Simulation summary

WC run on MgGa5AlN2P5 in P1, far pair (remark: doubtful: it includes the strain energy of another functional's geometry) finished: interaction energy of the pair (negative for attraction) = -1.040 eV
DFT-r2SCAN run on Ti12TaSn3 in Pmmm finished: states at the Fermi level per eV per atom of its element (Ti 3d) = 1.08, states at the Fermi level per eV per atom of its element (Ta 5d) = 0.60, states at the Fermi level per eV per atom of its element (Sn 5s) = 0.016, states at the Fermi level per eV per atom of its element (Sn 5p) = 0.17